{"compound": "monoclinic Sc2GeSiO7", "space_group": "Cm, no. 8", "method": "DFT-PBEsol", "unit-cell volume (Z = 2) [Å³]": 262.8}
{"compound": "triclinic C2H4CuN8O2", "space_group": "P-1, no. 2", "method": "r2SCAN+rVV10", "unit-cell volume [Å³]": 319.9, "number of formula units Z": 2}
{"compound": "Tl2O3", "space_group": "Ia-3", "method": "RPBE", "unit-cell volume (80 atoms) [Å³]": 1289}
{"compound": "tetragonal CdSnTe2", "space_group": "P4/mmm, no. 123", "method": "DFT-HSE06", "unit cell volume (Z = 1) [Å³]": 119.1}
{"compound": "monoclinic BiAlTe3", "space_group": "P21/m, no. 11", "method": "PET-OMat-S (machine-learned potential)", "unit cell volume [Å³]": 393.9, "number of atoms in the cell": 10, "volume per atom [Å³]": 39.39}
{"compound": "Nb3Rh", "space_group": "Fm-3m", "method": "MS2", "cell volume V (16 atoms) [Å³]": 264.4}
{"compound": "Fe2RhCo", "space_group": "Fm-3m", "method": "SevenNet-0 (machine-learned potential)", "volume of the conventional unit cell (16 atoms) [Å³]": 206.1, "volume per atom [Å³]": 12.88}
{"compound": "hexagonal silicon carbide (SiC)", "space_group": "P63mc, no. 186", "method": "PET-OMAD-S (machine-learned potential)", "unit cell volume (32 atoms) [Å³]": 331.2}
{"compound": "WMo2ReS8", "space_group": "Pmm2", "method": "optB88-vdW", "unit cell volume (12 atoms) [Å³]": 221.0}
{"compound": "tetragonal GaSn2As", "space_group": "I-42d, no. 122", "method": "DFT-HSE06", "unit cell volume [Å³]": 467.2, "number of atoms in the cell": 16}
{"compound": "tetragonal In2SeS4", "space_group": "I4/m, no. 87", "method": "PET-OMat-S (machine-learned potential)", "conventional cell volume [Å³]": 367.4, "number of atoms in the cell": 14, "volume per atom [Å³]": 26.24}
{"compound": "tetragonal CoNi12Cu3", "space_group": "P4/mmm, no. 123", "method": "r2SCAN+rVV10", "cell volume V (Z = 1) [Å³]": 168.7}
{"compound": "tetragonal Pt8GaAs", "space_group": "P4/m, no. 83", "method": "r2SCAN+rVV10", "volume of the unit cell [Å³]": 153.0, "number of formula units Z": 1}
{"compound": "triclinic Ni2PdPt5", "space_group": "P1, no. 1", "method": "DFT-r2SCAN", "unit-cell volume [Å³]": 115.4, "number of atoms in the cell": 8}
{"compound": "half-Heusler YNiBi", "space_group": "F-43m", "method": "DFT-r2SCAN", "unit cell volume [Å³]": 268.3, "number of formula units Z": 4}
{"compound": "orthorhombic K4Cu2PSb", "space_group": "Amm2, no. 38", "method": "DFT-r2SCAN", "unit-cell volume [Å³]": 471.2, "number of formula units Z": 2, "volume per atom [Å³]": 29.45}